First-principles data

Task: estimate the r2SCAN+U result for a disordered solid solution of Mo0.75Ir0.25O2 in P42/mnm.
Answer: mean abs. μ_spin in Ir spheres 0.31 μ_B, mean abs. μ_spin in Mo spheres 1.18 μ_B and mean abs. μ_spin in O spheres 0.08 μ_B

Task: estimate the DFT (r2SCAN) result for a disordered solid solution of Nb0.5Mn0.5NiP in Pnma.
Answer: mean abs. μ_spin in Mn spheres 3.59 μ_B

Q: What does DFT (r2SCAN) give for a disordered solid solution of CrNbGaC in P63/mmc?
A: The mean abs. μ_spin in Cr spheres is 1.86 μ_B and the mean abs. μ_spin in Ga spheres is 0.05 μ_B.